First-principles data

tetragonal Re4CoSi (space group No. 97), (110) face, spin polarization neglected by r²SCAN -> electron work function 4.69 eV
tetragonal IrCuAl4 (space group No. 97), (100) face, 6.1 Å thick film by GGA-PBE -> electron work function 4.33 eV
rhombohedral LiAc2Rh3 (space group No. 166), (10-11) face by r²SCAN -> electron work function 2.72 eV
tetragonal LaRuP (space group No. 129), (001) face by r²SCAN -> electron work function 2.64 eV
orthorhombic titanium monosilicide (space group No. 65), (100) face, 5.4 Å thick film by LDA -> electron work function 4.19 eV